According to r²SCAN shifted to the HSE06 gap, Li3Y3HfSe8 (R-3m) has a static index of refraction (electronic only) of 2.52, an optical dielectric constant of 6.35, a RI at 589 nm of 2.75, a Δn (long-wavelength limit) of 0.160, a Δn(589 nm) of 0.240 and an absorption threshold for vertical transitions at α = 1 μm⁻¹ of 2.57 eV.